Formula  Space group  System  Functional  Result
RhNi6Cu5  Immm  -  TM  density of states N(E) averaged over approximately EF ± 0.4 eV 1.183 states/eV per atom; spin polarization near the Fermi level -28.84 %; largest single-site spin moment (m_max) 0.428 μB
tantalum disilicide  P3212  substitutional Ag on the Si site, 1 in every 18 substituted  GGA-PBEsol  density of states N(E) averaged over approximately EF ± 0.4 eV 0.280 states/eV per atom